DFT results

r2SCAN with HSE06 band edges predicts that a film of NiAs on InAs(110) (remark: this method failed a lab check: a barrier's change between two contacts on one III–V crystal; this method failed a lab check: a barrier's change between two nitrides or other such compounds on Si or Ge) has an electron barrier height of -0.42 eV and a hole barrier height of 0.67 eV.
r2SCAN with HSE06 band edges predicts that a film of TaRh3 on InAs(110) (remark: this method failed its lab check) has an electron barrier height of -0.26 eV and a hole barrier height of 0.51 eV.
r2SCAN with HSE06 band edges gives a film of Be2Fe on α-Ga2O3(0001) (remark: this method failed its lab check) an electron barrier height of 0.04 eV and a hole barrier height of 4.58 eV.
r2SCAN+rVV10 with HSE06 band edges predicts that Cu(001) on CaO(110) (rock salt structure) has an electron barrier height of 2.15 eV.
r2SCAN with HSE06 band edges predicts that a film of Hf5Ge3 on Ge(110) has an electron barrier height of 0.48 eV and a hole barrier height of 0.17 eV.
r2SCAN+rVV10 with HSE06 band edges predicts that Bi(01-12) (R-3m) on a Ba3P2O8(0001) (R-3m) substrate (remark: this method failed a lab check: a barrier's change between two metals on one substrate) has an electron barrier height of 5.13 eV and a hole barrier height of 1.93 eV.
r2SCAN+rVV10 with HSE06 band edges gives Cu(100) (Fm-3m) on an YAlO3(001) (Pnma) substrate, fit 4 (remark: this method failed a lab check: a barrier's change between two metals on one substrate) an electron barrier height of 3.27 eV and a hole barrier height of 4.08 eV.
r2SCAN+rVV10 with HSE06 band edges gives Sm(0001) (P63/mmc) on a CaS(100) (Fm-3m) substrate (remark: this method failed a lab check: a barrier's change between two metals on one substrate; 4f levels left out) an electron barrier height of 0.33 eV and a hole barrier height of 3.06 eV.
r2SCAN with HSE06 band edges gives a film of Zr3In on AlGaN2(000-1) (remark: this method failed its lab check) an electron barrier height of -0.25 eV and a hole barrier height of 4.43 eV.
r2SCAN with HSE06 band edges gives a film of Y2C on β-Ga2O3(100) (remark: this method failed its lab check) an electron barrier height of 0.07 eV and a hole barrier height of 4.11 eV.
r2SCAN with HSE06 band edges predicts that WGe2 on InAs(001) (remark: this method failed a lab check: a barrier's change between two contacts on one III–V crystal; this method failed a lab check: a barrier's change between two nitrides or other such compounds on Si or Ge) has an electron barrier height of -0.41 eV and a hole barrier height of 0.66 eV.
r2SCAN+rVV10 with HSE06 band edges gives Ni(001) on YF3(111) (β-YF3 structure) an electron barrier height of 3.97 eV.
r2SCAN with HSE06 band edges gives a film of ZrN on ZnO(10-10) (remark: this method failed its lab check) an electron barrier height of -0.13 eV and a hole barrier height of 2.63 eV.
r2SCAN+rVV10 with HSE06 band edges gives Ag(111) on SiC(110) (zinc blende structure) an electron barrier height of 0.65 eV. In the lab, Ag on SiC shows a Schottky barrier for electrons of 1.45 eV (single crystal, n-type, 6H and 15R polytypes, cleaved and etched surfaces, photoresponse and capacitance-voltage).
r2SCAN+rVV10 with HSE06 band edges gives Ag(100) (Fm-3m) on a FeSi(100) (P213) substrate (remark: this method failed a lab check: a barrier's change between two metals on one substrate) an electron barrier height of 0.794 eV and a hole barrier height of 0.661 eV.
r2SCAN with HSE06 band edges predicts that a film of TaN on Si(110) (remark: this method failed a lab check: a barrier's change between two nitrides or other such compounds on Si or Ge) has an electron barrier height of 0.315 eV and a hole barrier height of 0.803 eV.
r2SCAN+rVV10 with HSE06 band edges gives SrTl(100) (Pm-3m) on a PtO2(110) (Pnnm) substrate (remark: this method failed a lab check: a barrier's change between two metals on one substrate) an electron barrier height of 0.979 eV and a hole barrier height of 1.13 eV.
r2SCAN with HSE06 band edges gives YAu on AlGaN2(0001) (remark: this method failed its lab check) an electron barrier height of 2.21 eV and a hole barrier height of 1.97 eV.
r2SCAN+rVV10 with HSE06 band edges gives Ti(10-10) (P63/mmc) on a NbO2(100) (I41/a) substrate (remark: this method failed a lab check: a barrier's change between two metals on one substrate) an electron barrier height of 0.56 eV and a hole barrier height of 0.96 eV.
r2SCAN with HSE06 band edges gives a film of WSi2 on Si(110), with Cl segregation (remark: this method failed its lab check) an electron barrier height of 0.35 eV and a hole barrier height of 0.77 eV.
r2SCAN+rVV10 with HSE06 band edges predicts that Ta5Si3(101) (I4/mcm) on a K3P(10-10) (P63/mmc) substrate (remark: this method failed a lab check: a barrier's change between two metals on one substrate) has an electron barrier height of -0.00270 eV and a hole barrier height of 0.876 eV.
r2SCAN with HSE06 band edges predicts that a film of ZrCu5 on AlGaSb2(001) (remark: this method failed its lab check) has an electron barrier height of 0.41 eV and a hole barrier height of 0.44 eV.
r2SCAN with HSE06 band edges gives a film of Pd on AlP(110) (remark: this method failed a lab check: a barrier's change between two contacts on one III–V crystal; this method failed a lab check: a barrier's change between two nitrides or other such compounds on Si or Ge) an electron barrier height of 0.882 eV and a hole barrier height of 1.38 eV.
r2SCAN with hybrid band edges predicts that the Hf0.8Sr0.2O1.54N0.17/GaN interface (remark: a learned potential made the glass; this method failed a lab check: barrier for electrons) has a conduction-edge offset (barrier for electrons) of 1.923 eV.